## trigonal PaBi2Rb3O9 (P-3m1)
DFT-r2SCAN results
nearest neighbours (Bi–O): 2.12 Å
nearest neighbours (Pa–O): 2.16 Å
nearest neighbours (Rb–O): 2.99 Å

## Mo2IrRh (P4/mmm)
optB88-vdW results
density of states within about 0.2 eV of the Fermi level: 0.566 states/eV per atom
mean Fermi velocity: 6.581 10⁵ m/s

## Sr2Cu0.25Pd0.75O3 (Immm), configurationally random alloy
DFT-r2SCAN results
mixing energy: -3.4 meV/atom
interaction parameter: -0.108 eV per shared site
net spin moment: 0.00 μB/atom
density: 5.92 g/cm³
volume above Vegard's law: 0.0 %

## tetragonal Lu2Cs2Sb2S (I4/mmm)
DFT-HSE06 results
calculated band gap with spin-orbit coupling: 0.00 eV